| crystal | space group | functional | result |
|---|---|---|---|
| Pd5NiTe6 | P-3m1, trigonal | PET-OMat-S (machine-learned potential) | unit cell volume (12 atoms) 257.3 Å³ |
| TaReSe4 | P2/m, monoclinic | DFT (LDA) | unit cell volume (Z = 1) 119.0 Å³ |
| Au2Pb5 | R-3m, rhombohedral | DFT-PBEsol | unit cell volume (hexagonal axes, Z = 3) 596.6 Å³ |
| Fe2AuF3 | C2, monoclinic | DFT-r2SCAN | unit cell volume (Z = 2) 220.7 Å³ |